{"formula": "Sr2AgAu2", "sg": "Immm", "xc": "r2SCAN", "bare plasma frequency ωpl [eV]": 4.49, "rms electron group velocity at EF [×10⁵ m/s]": 6.86, "electrical resistivity times electron MFP [×10⁻¹⁶ Ω m²]": 18.1, "minimum plasma energy ħω_p [eV]": 3.58, "Drude plasma energy (maximum over directions) [eV]": 5.44, "ρλ product along the best axis [×10⁻¹⁶ Ω m²]": 12.5}
{"formula": "Zr3InN", "sg": "R-3c, #167", "xc": "r2SCAN", "bare plasma frequency ωpl [eV]": 1.82, "rms electron group velocity at EF [×10⁵ m/s]": 2.02, "electrical resistivity times electron MFP [×10⁻¹⁶ Ω m²]": 32.3, "minimum plasma energy ħω_p [eV]": 1.74, "Drude plasma energy (maximum over directions) [eV]": 1.97, "ρλ product along the best axis [×10⁻¹⁶ Ω m²]": 27.9}
{"formula": "SrMg2In3", "sg": "P63/mmc, #194", "xc": "r2SCAN", "bare plasma frequency ωpl [eV]": 4.21, "rms electron group velocity at EF [×10⁵ m/s]": 6.21, "electrical resistivity times electron MFP [×10⁻¹⁶ Ω m²]": 19.0, "minimum plasma energy ħω_p [eV]": 3.00, "Drude plasma energy (maximum over directions) [eV]": 4.70, "ρλ product along the best axis [×10⁻¹⁶ Ω m²]": 15.6}
{"formula": "Ti2NbRu3", "sg": "P4/mmm", "xc": "r2SCAN", "bare plasma frequency ωpl [eV]": 3.95, "rms electron group velocity at EF [×10⁵ m/s]": 4.34, "electrical resistivity times electron MFP [×10⁻¹⁶ Ω m²]": 15.6, "minimum plasma energy ħω_p [eV]": 2.67, "Drude plasma energy (maximum over directions) [eV]": 4.45, "ρλ product along the best axis [×10⁻¹⁶ Ω m²]": 12.7}
{"formula": "Sc6Zn2Al", "sg": "Immm, #71", "xc": "r2SCAN", "bare plasma frequency ωpl [eV]": 1.58, "rms electron group velocity at EF [×10⁵ m/s]": 1.47, "electrical resistivity times electron MFP [×10⁻¹⁶ Ω m²]": 33.1, "minimum plasma energy ħω_p [eV]": 1.36, "Drude plasma energy (maximum over directions) [eV]": 1.74, "ρλ product along the best axis [×10⁻¹⁶ Ω m²]": 27.9}
{"formula": "Ba2Pt4CuGe3", "sg": "P-4m2, #115", "xc": "r2SCAN", "bare plasma frequency ωpl [eV]": 4.29, "rms electron group velocity at EF [×10⁵ m/s]": 5.34, "electrical resistivity times electron MFP [×10⁻¹⁶ Ω m²]": 14.7, "minimum plasma energy ħω_p [eV]": 3.02, "Drude plasma energy (maximum over directions) [eV]": 4.80, "ρλ product along the best axis [×10⁻¹⁶ Ω m²]": 11.7}
{"formula": "PuSe2Cl4", "sg": "P-1, #2", "xc": "r2SCAN+rVV10", "bare plasma frequency ωpl [eV]": 2.11, "rms electron group velocity at EF [×10⁵ m/s]": 2.15, "electrical resistivity times electron MFP [×10⁻¹⁶ Ω m²]": 47.2, "minimum plasma energy ħω_p [eV]": 0.24, "Drude plasma energy (maximum over directions) [eV]": 3.62, "ρλ product along the best axis [×10⁻¹⁶ Ω m²]": 17.0}
{"formula": "La8MgCo4", "sg": "C2/m, #12", "xc": "r2SCAN", "bare plasma frequency ωpl [eV]": 2.07, "rms electron group velocity at EF [×10⁵ m/s]": 2.45, "electrical resistivity times electron MFP [×10⁻¹⁶ Ω m²]": 30.3, "minimum plasma energy ħω_p [eV]": 1.69, "Drude plasma energy (maximum over directions) [eV]": 2.43, "ρλ product along the best axis [×10⁻¹⁶ Ω m²]": 22.8}
{"formula": "CaCu4Si2", "sg": "Cmmm, #65", "xc": "r2SCAN", "bare plasma frequency ωpl [eV]": 6.43, "rms electron group velocity at EF [×10⁵ m/s]": 8.50, "electrical resistivity times electron MFP [×10⁻¹⁶ Ω m²]": 10.4, "minimum plasma energy ħω_p [eV]": 6.20, "Drude plasma energy (maximum over directions) [eV]": 6.73, "ρλ product along the best axis [×10⁻¹⁶ Ω m²]": 9.94}
{"formula": "Mn7GaN2", "sg": "P4/mmm", "xc": "r2SCAN", "bare plasma frequency ωpl [eV]": 2.71, "rms electron group velocity at EF [×10⁵ m/s]": 2.79, "electrical resistivity times electron MFP [×10⁻¹⁶ Ω m²]": 21.3, "minimum plasma energy ħω_p [eV]": 2.05, "Drude plasma energy (maximum over directions) [eV]": 2.99, "ρλ product along the best axis [×10⁻¹⁶ Ω m²]": 17.4}
{"formula": "Sc2AsP", "sg": "P4/mmm", "xc": "r2SCAN", "bare plasma frequency ωpl [eV]": 2.35, "rms electron group velocity at EF [×10⁵ m/s]": 6.37, "electrical resistivity times electron MFP [×10⁻¹⁶ Ω m²]": 58.6, "minimum plasma energy ħω_p [eV]": 2.25, "Drude plasma energy (maximum over directions) [eV]": 2.56, "ρλ product along the best axis [×10⁻¹⁶ Ω m²]": 50.6}
{"formula": "Pr12Re5C15", "sg": "P-62m, #189", "xc": "r2SCAN", "bare plasma frequency ωpl [eV]": 1.17, "rms electron group velocity at EF [×10⁵ m/s]": 2.03, "electrical resistivity times electron MFP [×10⁻¹⁶ Ω m²]": 81.3, "minimum plasma energy ħω_p [eV]": 0.93, "Drude plasma energy (maximum over directions) [eV]": 1.55, "ρλ product along the best axis [×10⁻¹⁶ Ω m²]": 51.8}